DFT results

MACE-MPA-0 (machine-learned potential) gives AlScCu2O2Te2 (space group P4mm) (remark: without LO-TO splitting) a highest zone-center phonon of 640 cm-1.
r2SCAN+rVV10 gives Gd(NO3)(OH)2 (space group P2_1) (remark: without LO-TO splitting) a highest zone-center phonon of 3720 cm-1.
DFT-r2SCAN gives Ag3PO4 (space group P-43n) (remark: has imaginary modes; without LO-TO splitting) a highest zone-center phonon of 980 cm-1.
MACE-MPA-0 (machine-learned potential) predicts that Mg5HgO6 (space group P4/mmm) (remark: without LO-TO splitting) has a highest zone-center phonon of 588 cm-1.